r2SCAN+rVV10 run on IrO(Se2O5)(SeO3) (Cc) finished: electron effective mass = 4.70 mₑ
r2SCAN+U run on Sr2BiFeO6 (I4/m) finished: electron effective mass = 0.55 mₑ
MS-PBEl run on CaAlAsO (P6_3mc) finished: electron effective mass = 0.32 mₑ
r2SCAN+rVV10 run on Cs2Ni2PtSe4 (Fmmm) finished: electron effective mass = 1.70 mₑ
r2SCAN run on KAg3ZrSe2S2 (Cmm2), (001) in-plane biaxial strain of +1% finished: electron effective mass = 0.31 mₑ